Computed values

crystal & symmetry & method & result \\
\hline
Ag$_{2}$PbGeSe$_{4}$ & No. 23 & r²SCAN+rVV10 & occupied Ge 4s band centre relative to the VBM -11.00 eV; Ge 4p electron count per atom (filled states) 2.3; Se 4p electron count per atom (filled states) 4.6; occupied Se 4p band centre relative to the VBM -3.90 eV \\
Sc$_{2}$TeSe$_{2}$ & No. 71 & r²SCAN+rVV10 & occupied Se 4p band centre relative to the VBM -2.79 eV \\
AgGaI$_{2}$Br$_{2}$ & No. 1 & r²SCAN+rVV10 & occupied I 5p band centre relative to the VBM -1.61 eV; Br 4p electron count per atom (filled states) 5.3; occupied Br 4p band centre relative to the VBM -2.27 eV \\
CsLiCeCl$_{5}$ & No. 15 & r²SCAN+U & occupied Cl 3p band centre relative to the VBM -2.81 eV \\
K$_{2}$Ag$_{2}$ThS$_{4}$ & No. 12 & r²SCAN+rVV10 & occupied Th 5f band centre relative to the VBM -1.67 eV; S 3p electron count per atom (filled states) 4.9; occupied S 3p band centre relative to the VBM -2.40 eV \\
Rb2NaUTe4 & P2/m & r²SCAN+rVV10 & occupied Te 5s band centre relative to the VBM -9.83 eV; Te 5p electron count per atom (filled states) 4.7; occupied Te 5p band centre relative to the VBM -1.39 eV \\
Rb2LiPaTe4 & P2/m & r²SCAN+rVV10 & occupied Te 5s band centre relative to the VBM -9.84 eV; Te 5p electron count per atom (filled states) 4.6; occupied Te 5p band centre relative to the VBM -1.45 eV \\
Tl2SrCuCl5 & Cmc21 & r²SCAN+rVV10 & occupied Cl 3p band centre relative to the VBM -3.69 eV \\
RbLaSnS$_{4}$ & No. 11 & r²SCAN+rVV10 & occupied Sn 5s band centre relative to the VBM -8.28 eV; Sn 5p electron count per atom (filled states) 2.1; S 3p electron count per atom (filled states) 4.8; occupied S 3p band centre relative to the VBM -1.74 eV \\
NaHgInCl6 & P-31c & r²SCAN+rVV10 & occupied Cl 3p band centre relative to the VBM -1.48 eV \\
CaLa$_{2}$Te$_{4}$ & No. 63 & r²SCAN+rVV10 & occupied Te 5p band centre relative to the VBM -1.63 eV \\
Sb$_{2}$Te$_{3}$ & No. 12 & r²SCAN+rVV10 & occupied Te 5p band centre relative to the VBM -2.58 eV \\